Computed values

* cadmium manganese telluride Cd2MnTe3 [No. 44]: DFT (r2SCAN) formation energy from the elements -0.57 eV atom⁻¹
* TlGeBrF2 [P21/m]: r²SCAN+rVV10 average volume of thallium atoms by Bader partitioning 31.1 Å³, average volume of germanium atoms by Bader partitioning 18.8 Å³, average volume of bromine atoms by Bader partitioning 34.4 Å³, average volume of fluorine atoms by Bader partitioning 15.9 Å³
* gallium zirconium nitride GaZr4N3 [No. 194]: DFT (r2SCAN) lowest principal value of ρ_e-ph at 300 K from r2SCAN with any correction for spin-orbit interaction 47.73 μΩ cm
* K3Tl3H4F2 [No. 5], using the Cs3K3H4F2 cell parameters: HSE12s calculated lowest direct band-gap energy E_dir 1.106 eV